DFT results

The (110) surface plane of AgCa4Pd (P4/mcc, No. 124) (10.4 Å thick film) was studied in HSE06, where its vacuum work function equals 2.8 eV.
AsGeTa (C2/m, No. 12) was studied in Meep, on r²SCAN, where its wire-grid extinction ratio (ER) at λ = 365 nm equals 41.4 dB and its wire-grid polarizer transmittance at 365 nm equals 62 %.
Ba3Cu2Pd7 (R-3m, No. 166) was studied in r2SCAN, where its average net Bader charge per Ba atom equals 1.21 e, its average net Bader charge per Pd atom equals -0.53 e and its average net Bader charge per Cu atom equals 0.06 e.
NaCaAlF6·H2O (P21/c) was studied in HSE06, where its theoretical band-gap energy equals 9.1 eV.
Within HSE06, the (001) surface of MnHP2O7 (P21/c) (ending in Mn over HO4, from the bulk band edges) is found to have a surface electron affinity (EA) of 5.3 eV.
lead(II) oxide (Pnma, No. 62) was studied in r²SCAN+rVV10, where its compression modulus equals 27 GPa. Measurements on PbO (phase not stated) find a bulk modulus of 23.1 GPa.
Within HSE06 + spin-orbit coupling, holes in Al2BaP2 (P21/c, No. 14) is found to have a peak relaxation-time-normalized power factor at 600 K of 19 ×10¹⁰ W/(m K² s) and a peak relaxation-time-normalized power factor at 900 K of 26 ×10¹⁰ W/(m K² s).
Within r2SCAN, CdGaNO (Pca21, No. 29) is found to have an elastic constant C11 of 227 GPa, an elastic constant C12 of 123 GPa, an elastic constant C13 of 94.2 GPa, an elastic constant C22 of 244 GPa, an elastic constant C23 of 104 GPa and an elastic constant C33 of 232 GPa.
Within r2SCAN, the (010) surface of BiTaO4 (Pnna) is found to have an E_surf of 0.7 J m-2.
Within r²SCAN+rVV10 with HSE06 band edges, Pnma GeS(001) on Fm-3m SrO(100) is found to have a VBO (GeS − SrO) of 1.73 eV and a CBO (GeS − SrO) of -1.35 eV.
Within r2SCAN, GeNb2V3 (R-3m, No. 166) is found to have a magnitude of the V quadrupole coupling constant of 2.09 MHz, a highest V NQR frequency of 0.417 MHz, a V_zz(Ge) of -8.11 ×10²¹ V/m², a (V_xx − V_yy)/V_zz at the Ge site of 0.00, a magnitude of the Ge quadrupole coupling constant of 38.4 MHz and a highest Ge NQR frequency of 6.40 MHz.
V2Mo3Cr2 (C2/m) was studied in r²SCAN + spin-orbit coupling, where its magnetic anisotropy energy density equals 0.21 MJ/m³ and its MAE equals 0.033 meV per magnetic atom.
Within r²SCAN+D3(BJ), ordered BiSbSe1.5Te1.5 (R3m, No. 160) (R3m ordering, 0% unlike pairs) is found to have a formation enthalpy of -0.3 eV/atom.
Co12InN3Zn3 (Amm2, No. 38) was studied in r2SCAN, where its net magnetization equals 0.8 Bohr magnetons per atom.
Within r²SCAN+rVV10, amorphous 57.5HfO2·19.8Y2O3·22.8SiO2 (remark: a learned potential made the glass; this method failed its lab check; its conductivities tend to be low) is found to have a vibrational thermal conductivity at 100 K in the Allen–Feldman model of 0.397 W/m·K, a vibrational thermal conductivity at 150 K in the Allen–Feldman model of 0.538 W/m·K, a vibrational thermal conductivity at 200 K in the Allen–Feldman model of 0.640 W/m·K, a vibrational thermal conductivity at 250 K in the Allen–Feldman model of 0.711 W/m·K, a vibrational thermal conductivity at 400 K in the Allen–Feldman model of 0.825 W/m·K and a vibrational thermal conductivity at 500 K in the Allen–Feldman model of 0.861 W/m·K.
Ag2LaSc3 (P4/mmm, No. 123) was studied in r2SCAN, where its unscreened Drude plasma energy equals 3.48 eV, its lowest unscreened intraband plasma energy over electric-field directions equals 1.88 eV, its first (lowest) plasmon energy equals 11.20 eV, its plasmonic quality factor −ε_1/ε_2 at 633 nm equals 0.33, its solar-weighted absorptance of an optically thick sample equals 38 % and its daylight transmission at 10 nm thickness equals 30 %.
Within HSE06 + spin-orbit coupling, electrons in In(NO3)3 (Cc) (remark: The electrons are so heavy that they may hop rather than move in bands, which the calculation assumes) is found to have a S (300 K, doping 1e+18 cm⁻³) of -766 μV K⁻¹, a S (300 K, doping 1e+19 cm⁻³) of -567 μV K⁻¹, a S (300 K, doping 1e+20 cm⁻³) of -369 μV K⁻¹ and a S (300 K, doping 1e+21 cm⁻³) of -169 μV K⁻¹.
Within r2SCAN, InPt2SnSr (P21/m, No. 11) is found to have an interband ε_2 at 0.5 eV of 69, an interband ε_2 at 0.75 eV of 55, an interband ε_2 at 1 eV of 39, an interband ε_2 at 1.25 eV of 29, an interband ε_2 at 1.5 eV of 25 and an interband ε_2 at 2 eV of 15.
Within r2SCAN, MgPt6V (P4/mmm, No. 123) is found to have a Pt–Pt nearest-neighbor distance of 2.72 Å, a nearest-neighbour bond length d(V–Pt) of 2.72 Å and a nearest-neighbour bond length d(Mg–Pt) of 2.76 Å.
Ag9Al2Ca (I41/amd, No. 141) was studied in r2SCAN, where its net magnetization equals 0.0 Bohr magnetons per atom.
Cs4TlBr5 (I4) was studied in PBEsol, where its a-axis lattice constant equals 11.15 Å, its unit-cell edge length c equals 7.132 Å, its density equals 4.256 g/cm³, its average nearest-neighbour interatomic distance equals 3.373 Å and its average distance between Cs and its 6 nearest neighbours equals 3.573 Å.
C10H7Br2NO2 (P-1) was studied in r²SCAN+rVV10 shifted to the HSE06 gap, where its direct absorption edge (α = 1 μm⁻¹) equals 4.15 eV, its theoretical excess of the optical onset over the energy gap equals 0.07 eV, its direct absorption edge (α = 10 μm⁻¹) equals 4.24 eV, its α_dir(589 nm) equals 0.00 per μm and its theoretical maximum power conversion efficiency of a 0.5 μm thick solar cell from direct absorption equals 0.0 %.
K2Li2MoO4 (C2/m) was studied in PBEsol, where its density equals 3.618 g/cm³, its average nearest-neighbour interatomic distance equals 2.072 Å, its a-axis lattice constant equals 11.61 Å, its cell parameter along the b axis equals 3.293 Å, its unit-cell edge length c equals 8.347 Å and its conventional unit cell angle β equals 133.5 deg.
Within HSE06, ordered HfSn0.5Ge0.5O4 (I-4m2, No. 119) is found to have a hole effective mass m_h* harmonically averaged over directions of 1.476 m_0 and an energy of mixing ΔE_mix (reference states: HfGeO4 and HfSnO4, both in space group I41/amd) of 10.76 meV per atom.